Simulation summary

- Cd5Ag in P-6m2: vdW-DF-cx volume of the conventional unit cell 120.0 Å³, number of atoms in the cell 6
- ZrIrSi in No. 62: r²SCAN volume of the conventional unit cell (Z = 4) 192.4 Å³, volume per atom 16.04 Å³
- ilmenite-type sodium metaniobate in No. 148: GGA-PBE volume of the conventional unit cell (hexagonal axes, Z = 6) 398.6 Å³
- WMoIrPt in No. 25: rVV10 volume of the conventional unit cell (4 atoms) 62.87 Å³